Calculated properties

- monoclinic Ag2MnNiO4 (#10): r2SCAN+U and PBEsol+U static permittivity 14.3
- matlockite-type europium fluorobromide: r²SCAN magnetisation 1.26 T
- rhombohedral O6TeTl6 (#148): r²SCAN energy above hull 0.0 meV/atom, cohesive energy 3.37 eV/atom, density 9.51 g/cm³, formation energy with spin-orbit coupling -0.850 eV/atom
- orthorhombic Ca5O14Te3 (#64): r²SCAN (remark: without LO-TO splitting) top optical phonon 831 cm⁻¹
- Sr3CaSi4O12 (C2): r²SCAN volume 13.4 Å³ per atom
- monoclinic CuHgKS2 (#13): r2SCAN+rVV10 shifted to the HSE06 gap refractive index at long wavelengths 2.32, electronic permittivity 5.38, refractive index at 589 nm 2.48, birefringence at long wavelengths 0.152, birefringence at 589 nm 0.194, onset of direct absorption at 1 per μm 2.99 eV
- orthorhombic AgInSSe (#24): r2SCAN+rVV10 vibrational free energy (50 K) 26 meV/atom, vibrational free energy (100 K) 18 meV/atom, vibrational free energy (200 K) -8 meV/atom, vibrational free energy (298 K) -46 meV/atom, vibrational free energy (600 K) -205 meV/atom, vibrational free energy (1000 K) -475 meV/atom
- tetragonal AlHfPd6 (#123): r²SCAN energy of formation -0.76 eV per atom
- SrMgCoF6 (P-31c): r2SCAN+U and HSE06 electronic permittivity 2.03, ionic permittivity 4.16, refractive index 1.43, birefringence 0.014, reflectance below the gap 0.031, electronic polarisability 7.70 Å³ per formula unit
- monoclinic AgBaO3Y (10-1) (#11), top layer O, then YO, from the bulk band edges: r²SCAN surface electron affinity 1.53 eV
- KBr (100) grown on CeO2 (111): r2SCAN+rVV10 with HSE06 band edges valence offset (film less substrate) 0.409 eV, conduction offset (film less substrate) 2.45 eV
- tetragonal ordered CdTe0.25Se0.5S0.25 (#121), vanadium-for-Cd substitution: r2SCAN+rVV10 with HSE06 band edges unpaired electrons (charge +1) 2, unpaired electrons (charge 0) 3
- hexagonal B4CrNb (#191): r²SCAN interband ε2 (3 eV) 14, interband ε2 (5 eV) 9.1
- tetragonal CaPt2Zr (#123): r²SCAN quadrupole coupling size (Zr) 18.1 MHz, highest NQR line (Zr) 5.44 MHz
- trigonal BeHMgP (#156): GGA-PBEsol elastic constant C44 42.69 GPa, Poisson's ratio (Hill average) 0.234, longitudinal speed of sound in a polycrystal 7.686 km/s, transverse speed of sound in a polycrystal 4.529 km/s, elastic Debye temperature 656.8 K
- tetragonal Rh5Ti4Zn (#123): r²SCAN nearest neighbours (Ti–Rh) 2.60 Å, nearest neighbours (Rh–Zn) 2.66 Å